Computed values

CuSn2Sb3 [Cc] was studied in GAM, where its density of states within about 0.4 eV of the Fermi level equals 0.139 states/eV per atom.
Within r²SCAN, TiTaCrMn [#216] is found to have an electrons per atom (filled shells, Mn 3d) of 5.9 and a band centre from the Fermi level (filled shells, Mn 3d) of -1.68 eV.
Nb<sub>2</sub>MoSe<sub>2</sub>S<sub>4</sub> [#8] was studied in r2SCAN+rVV10, where its net moment equals 0.00 μB/atom.
CoRu<sub>5</sub>Sn<sub>6</sub> [#12] (biaxially strained by -2.4% in the (001) plane) was studied in CHGNet 0.3.0 (machine-learned potential), where its volume equals 19.3 Å³/atom.
Within HSE06, amorphous silicon tantalum magnesium titanium oxide (Si<sub>0.49</sub>Ta<sub>0.33</sub>Mg<sub>0.13</sub>Ti<sub>0.05</sub>O<sub>2.035</sub>) (remark: a learned potential made the glass) is found to have a computed gap with tail states of 4.713 eV.
A V<sub>Br</sub> center in Na<sub>3</sub>SmBr<sub>6</sub> [#148] was studied in r2SCAN+rVV10 with HSE06 band edges, where its unpaired electrons (charge +1) equals 0.00, its unpaired electrons (charge 0) equals 1 and its unpaired electrons (charge -1) equals 0.00.
rhombohedral PdCoO<sub>2</sub>(0001) on top of cubic LaPt<sub>2</sub>(111) was studied in r2SCAN+rVV10, where its work of separation equals 4.71 J/m², its shortest distance across equals 2.15 Å and its contact potential equals 4.46 eV.
Within r²SCAN, SrVH<sub>2</sub>O [#140] is found to have a net moment of 0.00 μB/atom.
the tetragonal TlInSe<sub>2</sub>(110)/antifluorite K<sub>2</sub>S(111) heterointerface was studied in r2SCAN+rVV10 with HSE06 band edges, where its valence offset (film less substrate) equals 0.73 eV.
Within HSE06, Ni5PtCo2 [I4/mmm] (remark: doubtful: the cell isn't fully relaxed) is found to have a density of states within about 0.4 eV of the Fermi level of 0.287 states/eV per atom, a spin polarisation near the Fermi level of -39.75 %, a highest zone-centre vibration of the computed cell of 288.9 cm⁻¹, a largest spin moment on one atom of 2.415 μB and an energy of mixing from Ni3Co and Pt3Co in the Pm-3m structure of -49.81 meV/atom.
Within r2SCAN+rVV10 with HSE06 band edges, a F<sub>Se</sub> center in MgCd<sub>2</sub>ZnSe<sub>4</sub> [#82] is found to have an emission width at 300 K (hole capture at charge -1) of 0.40 eV.
Fm-3m Ar(110) on F-43m InP(110) was studied in r2SCAN+rVV10 with HSE06 band edges, where its valence offset (film less substrate) equals -5.57 eV and its conduction offset (film less substrate) equals 3.46 eV.
Within r2SCAN+rVV10, Te<sub>2</sub>O<sub>3</sub>F<sub>2</sub> [#2] is found to have a layer electron affinity of 3.54 eV, a layer thickness between outermost nuclei of 6.04 Å, a layer spacing in the crystal of 6.29 Å and a shortest contact between layers of 2.76 Å.
Within r2SCANh, Mg2CdS2Te [Cmc21] is found to have a computed band gap of 3.29 eV.
Fe2AsPTe2 [P-1] was studied in HSEsol, where its transverse speed of sound in a polycrystal equals 3.845 km/s and its elastic Debye temperature equals 495.4 K.
Ca<sub>2</sub>Ag<sub>3</sub>In<sub>2</sub> [#12] was studied in r²SCAN, where its resistivity times mean free path along worst axis equals 31.8 ×10⁻¹⁶ Ω m².
Al<sub>3</sub>InP<sub>4</sub>S<sub>12</sub>Se<sub>4</sub> [#1] (same cell size and shape as Al<sub>3</sub>GaP<sub>4</sub>S<sub>12</sub>Se<sub>4</sub>) was studied in HSE06, where its computed smallest direct gap equals 3.196 eV and its median energy of the optical transitions equals 7.126 eV.
LiSi<sub>3</sub>As<sub>3</sub> [#12] was studied in r2SCAN+rVV10, where its bulk modulus equals 32 GPa.
Within WC, SrCu<sub>2</sub>O<sub>3</sub> [#65] is found to have a computed band gap of 0.00 eV.
Tb on Ca's site in CaSiN2 [Pbca] (site 8c at 0.15 0.23 0.19, in the growth that favours it most) was studied in r2SCAN with HSE06 band edges (remark: further charges may be stable), where its formation energy with Fermi level at valence band top (charge +1) equals -2.26 eV, its formation energy with Fermi level at valence band top (charge 0) equals 1.61 eV and its formation energy with Fermi level at valence band top (charge -1) equals 6.46 eV.
Within r2SCAN shifted to the HSE06 gap, Cd2Si2As3P [C2] is found to have a computed onset above band gap of 0.28 eV, an onset of direct absorption at 10 per μm of 2.63 eV, a direct absorption at 589 nm of 1.7 per μm and an efficiency of an ideal solar cell 0.5 μm thick by direct absorption of 21.3 %.
Within r2SCAN+rVV10, Cs<sub>2</sub>BaSn<sub>2</sub>Se<sub>4</sub> [#12] is found to have an energy above hull of 30 meV/atom, a cohesive energy of 3.66 eV/atom, a density of 4.95 g/cm³ and a formation energy with spin-orbit coupling of -1.265 eV/atom.
Within r2SCAN+rVV10, orthorhombic CaTiO<sub>3</sub>(010) on top of orthorhombic antiperovskite Ba<sub>3</sub>GeO(010) is found to have a work of separation of 1.54 J/m², a shortest distance across of 1.81 Å and an interface dipole of 2.08 eV.
Within r²SCAN, IrCuZn<sub>2</sub> [#59] is found to have a computed band gap with spin-orbit coupling of 0.00 eV.
Within r2SCAN+U+rVV10 shifted to the HSE06 gap, LiTlFe<sub>2</sub>Cl<sub>8</sub> [#12] is found to have a refractive index at long wavelengths of 1.86, an electronic permittivity of 3.47, a refractive index at 589 nm of 1.94, a birefringence at long wavelengths of 0.052, a birefringence at 589 nm of 0.058 and a Abbe number of 12.
W<sub>2</sub>Rh<sub>3</sub>Ir<sub>3</sub> [#187] was studied in r²SCAN, where its states at the Fermi level equals 0.67 per eV per atom.
MgC<sub>2</sub> [#136] was studied in r2SCAN shifted to the HSE06 gap, where its refractive index at 589 nm (across c) equals 2.14 and its refractive index at 589 nm (along c) equals 1.91.
Within r2SCAN+rVV10, BiSb<sub>2</sub> [#8] is found to have an elastic constant (C44) of 42.3 GPa, an elastic constant (C55) of 31.5 GPa, an elastic constant (C66) of 15.8 GPa, an elastic constant (C15) of 15.1 GPa, an elastic constant (C25) of -13.3 GPa and an elastic constant (C35) of 13.5 GPa.
Within rMS-RPBEl, Heusler ScCu<sub>2</sub>In [#225] is found to have a computed band gap of 0.00 eV.
Within r²SCAN, Sc3GaN4 [P-43m] is found to have a volume of 13.7 Å³/atom.
Within r2SCAN+rVV10, Pu<sub>2</sub>AsI<sub>2</sub> [#164] is found to have an energy above hull of 0.0 meV/atom, a cohesive energy of 4.11 eV/atom, a density of 8.12 g/cm³ and a formation energy with spin-orbit coupling of -1.398 eV/atom.
Fe3Rh2Pt [P4/mmm] was studied in r2SCAN+SOC, where its magnetic anisotropy constant equals -5.35 MJ/m³ and its magnetic anisotropy energy equals -0.90 meV per magnetic atom.